## rhombohedral Ac6OsO12 [R-3]
DFT-r2SCAN results
unit-cell volume (hexagonal axes, Z = 3): 1004 Å³

## tetragonal LaSi2NbO8 [I-4m2]
DFT (LDA) results
volume of the conventional unit cell (24 atoms): 277.1 Å³
volume per atom: 11.54 Å³

## tetragonal CuBe3 [P-4m2]
DFT-r2SCAN results
cell volume (12 atoms): 103.9 Å³
volume per atom: 8.660 Å³

## C6H12S2 [P-1]
rVV10 results
conventional cell volume: 392.7 Å³
number of formula units Z: 2

## IrSTe [Cm]
PET-OMat-S (machine-learned potential) results
cell volume (Z = 6): 378.3 Å³

## In2PCl [P-6m2]
rev-vdW-DF2 results
volume of the conventional unit cell: 276.4 Å³
number of formula units Z: 2
volume per atom: 34.54 Å³

## triclinic Ba2Mn2O5 [P1]
DFT-r2SCAN results
volume of the conventional unit cell (27 atoms): 397.2 Å³
volume per atom: 14.71 Å³

## monoclinic TlCdMnCl5 [C2/c]
r2SCAN+U+rVV10 results
unit-cell volume: 881.9 Å³
number of formula units Z: 4

## monoclinic PbMgS2 [C2/m]
r2SCAN+rVV10 results
unit-cell volume: 174.2 Å³
number of formula units Z: 2

## CSi7 [Amm2]
DFT-r2SCAN results
unit cell volume: 278.7 Å³
number of formula units Z: 2

## tetragonal ZnHgSe2 [P-4m2]
Stillinger-Weber (force field) results
conventional cell volume: 101.3 Å³
number of formula units Z: 1

## WRu2Ag [Cmcm]
DFT-PBEsol results
volume of the unit cell: 232.3 Å³
number of atoms in the cell: 16

## orthorhombic Sc2Mn4SiGeC2 [Amm2]
DFT-PBEsol results
cell volume: 250.3 Å³
number of atoms in the cell: 20
volume per atom: 12.51 Å³

## rhombohedral BiIn3O6 [R3]
DFT (LDA) results
cell volume V (hexagonal axes): 402.5 Å³
number of formula units Z: 3
volume per atom: 13.42 Å³

## tetragonal AgAuCl4 (silver tetrachloroaurate) [P4/mbm]
rev-vdW-DF2 results
unit cell volume (12 atoms): 287.2 Å³

## orthorhombic RbCuThSe3 [Cmcm]
DFT-r2SCAN results
cell volume V (24 atoms): 703.7 Å³

## rhombohedral BaLa2O4 [R-3m]
DFT-r2SCAN results
volume of the conventional unit cell (hexagonal axes, 21 atoms): 374.9 Å³

## Ca2MgGa7 [P-4m2]
PET-OMat-S (machine-learned potential) results
volume of the unit cell (Z = 1): 211.4 Å³

## rhombohedral SbBr3 (antimony(III) bromide) [R-3]
PBE+D3(BJ) results
cell volume (hexagonal axes): 808.5 Å³
number of formula units Z: 6

## orthorhombic V15Mn [Cmmm]
DFT-PBEsol results
unit-cell volume (32 atoms): 407.5 Å³
volume per atom: 12.73 Å³

## orthorhombic SiSn [Imm2]
GFN1-xTB (tight binding) results
unit cell volume: 325.2 Å³
number of formula units Z: 6

## Zr5Pd4CuSn5 [Imm2]
DFT-r2SCAN results
unit-cell volume (90 atoms): 1902 Å³

## InGa3PSb3 [Pmm2]
DFT-HSE06 results
conventional cell volume: 224.1 Å³
number of atoms in the cell: 8
volume per atom: 28.01 Å³

## rhombohedral Y2CoMnO6 [R-3]
PET-OMat-S (machine-learned potential) results
volume of the conventional unit cell (hexagonal axes): 329.7 Å³
number of formula units Z: 3

## Pt2Mo-type MoNi2
DFT-HSE06 results
unit-cell volume: 71.24 Å³
number of formula units Z: 2

## rhombohedral In4Al3N7 [R3m]
r2SCAN+D3(BJ)-ATM+SOC results
cell volume (hexagonal axes, Z = 3): 555.1 Å³
volume per atom: 13.22 Å³

## Mg2SeTe [I-42d]
DFT-r2SCAN results
unit cell volume: 475.4 Å³
number of formula units Z: 4
volume per atom: 29.71 Å³

## tetragonal ScIn2Sn [P4/mmm]
DFT-r2SCAN results
cell volume: 93.04 Å³
number of atoms in the cell: 4
volume per atom: 23.26 Å³

## tetragonal HfZr2TiO8 [I-4]
DFT-PBEsol results
unit cell volume: 260.1 Å³
number of atoms in the cell: 24

## tetragonal AlW7 [P4/mmm]
DFT-r2SCAN results
volume of the conventional unit cell: 126.3 Å³
number of atoms in the cell: 8

## B2PN [P-4m2]
PET-OMat-S (machine-learned potential) results
unit-cell volume (4 atoms): 35.10 Å³
volume per atom: 8.775 Å³

## hexagonal NaMg(CO3)F [P-6]
DFT-r2SCAN results
unit cell volume: 79.45 Å³
number of formula units Z: 1